First-principles data

Li4GaGe (Amm2) was studied in DFT (r2SCAN), where its magnetic moment equals 0.00 μB per formula unit.